Calculated properties

## TaMo3N4 in P-6m2
DFT (PBEsol) results
lowest zone-center optical phonon frequency (negative if imaginary): 126.9 cm-1
ρ_ab (phonon-limited, 300 K): 23.98 uOhm cm
c-axis resistivity due to electron-phonon scattering at 300 K: 117.7 uOhm cm
electron-phonon interaction constant lambda: 1.019
electron MFP at 300 K: 3.406 nm